Crystal & Symmetry & Theory & Result \\
\hline
ordered Zr$_{0.25}$Ti$_{0.75}$O$_2$ & I-42m & rigid-ion Morse (force field) & unit cell volume 270.9 Å³; number of atoms in the cell 24 \\
Ti$_2$PtPdGa$_2$ & P-6m2 & r²SCAN-L & unit cell volume 91.89 Å³; number of atoms in the cell 6 \\
tetragonal silver tantalate & - & GGA-PBEsol & unit cell volume (Z = 2) 120.2 Å³; volume per atom 12.02 Å³ \\
Sc$_2$Mg$_2$Co & I4/mmm & r²SCAN & unit cell volume (Z = 2) 201.9 Å³ \\